## Ba3TeO6 (space group P21/c, #14)
r2SCAN results
static dielectric constant: 16.1

## Bi2NiO6 (space group P42/mnm)
HSEsol results
largest atomic moment: 1.70 μB
magnetisation: 0.00 T
lead of parallel spins over the best other order: -10 meV per magnetic atom

## tetragonal MgF2(100)/PbFCl-type LaSF(001) heterointerface, fit 2
r2SCAN+rVV10 with HSE06 band edges results
valence offset (film less substrate): -4.72 eV
conduction offset (film less substrate): 2.55 eV

## La2Ir9Al16 (space group Immm, #71)
r2SCAN results
states at the Fermi level: 0.30 per eV per atom

## Pb2MgO2Cl2 (space group C2/m)
r2SCAN+rVV10 results
hole mass (at 7° from the normal to the ab plane): 1.5 m_e
hole mass (along b): 2.8 m_e
hole mass (at 7° from a): 4.7 m_e

## Ca4P2Te (space group I-42d, #122), (110)-oriented surface, outermost layer half a plane of Te, subsurface Ca, from the bulk band edges
r2SCAN+rVV10 results
surface ionization energy: 4.20 eV

## CaB2S4 (space group R-3, #148)
r2SCAN shifted to the HSE06 gap results
onset of direct absorption at 1 per μm: 3.82 eV
calculated onset above band gap: 0.00 eV
onset of direct absorption at 10 per μm: 3.97 eV
direct absorption at 589 nm: 0.00 per μm
efficiency of an ideal solar cell 0.5 μm thick by direct absorption: 0.2 %

## Mg2InTaO6 (space group R3, #146), at 300 K
r2SCAN results
frequency below which heat is carried in 100 nm grains (50%): 85 cm-1
frequency below which heat is carried in 100 nm grains (90%): 163 cm-1

## Rb3K2NpO6 (space group C2/m, #12)
r2SCAN results
volume: 19.2 Å³ per atom

## (HfO2)0.49(ZrO2)0.35(SiO2)0.16 glass
r2SCAN+rVV10 results
remark: a learned potential made the glass
density: 6.955 g/cm³
Young's modulus: 127.242 GPa
mean coordination of the cations: 6.030
mean bond length: 2.061 Å
formation energy: -3.567 eV/atom

## LaAmZr2O7 (space group Imma, #74)
r2SCAN results
sizes of spin moments (with spin-orbit coupling, Am): 5.22 μB
net spin moment (with spin-orbit coupling): 5.85 μB per formula unit

## MgHg2ZnTe4 (space group Pmm2, #25), -3% uniaxial strain along [001]
PET-OMat-S (machine-learned potential) results
volume: 34.1 Å³ per atom

## BN (space group F-43m)
r2SCAN+D4 results
static dielectric constant: 6.9
lab value: static permittivity = 7.1 (zincblende)

## RbNa2Ce3S6 (space group C2/m, #12)
PBEsol+SOC results
largest spin moment on one atom: 0.866 μB
largest orbital moment on one atom, in size: 0.686 μB
energy of mixing from RbCeS2 and NaCeS2 in the R-3m structure: 29.26 meV/atom

## Fe2Rh4Ir3 (space group C2/m, #12)
r2SCAN results
states at Fermi level with spin-orbit coupling: 0.83 per eV per atom
cohesive energy with spin-orbit coupling: 5.59 eV/atom

## BaCu3In2 (space group Cmcm)
r2SCAN results
unscreened plasma energy of free electrons: 3.64 eV
least unscreened plasma energy over polarisations: 2.91 eV
lowest plasmon: 10.52 eV
plasmonic quality −ε1/ε2 at 633 nm: 0.45
sunlight absorbed by an opaque piece: 35 %
daylight through a 10 nm film: 26 %

## Ni2MoTe6 (space group C2/m)
HSE06 results
remark: not the ground state
calculated band gap: 0.00 eV

## cubic MgTe2(110)/tetragonal BaTiO3(110) stack
r2SCAN+rVV10 results
work of separation: 1.00 J/m²
shortest distance across: 1.92 Å
interface dipole: 0.81 eV

## Ra2GdMoO6 (space group I4/mmm)
r2SCAN+U results
volume: 15.7 Å³ per atom

## AlPSe2S2 (space group C2)
r2SCAN+rVV10 results
formation energy: -0.56 eV per atom

## Cu2CdGeSeS3 (space group Cm, #8), Fe substitutional on Cu
r2SCAN with HSE06 band edges results
remark: further charges may be stable
unpaired electrons (charge +1): 4
unpaired electrons (charge 0): 3

## Fm-3m Ag(111) on R-3c IrF3(0001)
r2SCAN+rVV10 results
shortest distance across: 2.35 Å
interface dipole: -2.04 eV

## Fe0.75Ti0.25Pt3 (space group Pm-3m, #221), chemically disordered alloy
r2SCAN results
volume: 14.8 Å³ per atom

## VPdTe4, Bi substitutional on vanadium in a sheet, 1 in 6
PBEsol results
density of states within about 0.4 eV of the Fermi level: 0.482 states/eV per atom
spin polarisation near the Fermi level: 8.68 %
net spin moment of the cell: 0.763 μB
largest spin moment on one atom: 0.370 μB

## Ti5C4O (space group Immm), (001) surface, 7.6 Å film
r2SCAN results
mean distance to the nearest neighbour: 2.053 Å
distance between the film's outermost nuclei: 5.999 Å
shortest distance between two atoms: 2.009 Å

## LaRh2O6 (space group P-31m)
r2SCAN results
bulk over shear modulus: 3.19
longitudinal sound speed: 5.87 km/s
transverse sound speed: 2.76 km/s
mean sound speed: 3.11 km/s
Debye temperature: 390 K
minimum lattice thermal conductivity: 1.1 W/(m K)

## BaZnTe2O7 (space group Ama2)
r2SCAN results
net magnetic moment: 0.00 μB per atom

## K3NpO4(O2)2 (space group P21/c, #14)
r2SCAN shifted to the HSE06 gap results
calculated onset above band gap: 0.04 eV
onset of direct absorption at 10 per μm: 2.76 eV
direct absorption at 589 nm: 0.00 per μm
efficiency of an ideal solar cell 0.5 μm thick by direct absorption: 10.2 %

## Tl2Mn2SnS6 (space group C2/m, #12)
r2SCAN results
states at the Fermi level per eV per atom of its element (Tl 6s): 0.040
states at the Fermi level per eV per atom of its element (Tl 6p): 0.093
states at the Fermi level per eV per atom of its element (Mn 3d): 0.54
states at the Fermi level per eV per atom of its element (Sn 5s): 0.009
states at the Fermi level per eV per atom of its element (Sn 5p): 0.025
states at the Fermi level per eV per atom of its element (S 3p): 0.38

## GaRhO3 (space group R-3, #148)
r2SCAN results
mean on site force constant (Ga): 247 N/m
mean on site force constant (Rh): 515 N/m
mean on site force constant (O): 247 N/m

## Sr2Cu2CoO2Se2 (space group I4/mmm)
r2SCAN results
rms displacement along one axis at 0 K (Sr): 0.041 Å
rms displacement along one axis at 0 K (Cu): 0.059 Å
rms displacement along one axis at 0 K (Co): 0.046 Å
rms displacement along one axis at 0 K (O): 0.062 Å
rms displacement along one axis at 0 K (Se): 0.044 Å

## CsK2PuBr6 (space group P21/c)
r2SCAN+U results
formation energy: -2.01 eV per atom